Within PET-MAD-S 1.6 (machine-learned potential), cubic antiperovskite Na₃OCl (+1.5% biaxial strain in (001), no Poisson relaxation) is found to have an energy relative to the unstrained cell of 2.206 meV/atom and a mean in-plane stress, positive in tension of 1.282 GPa.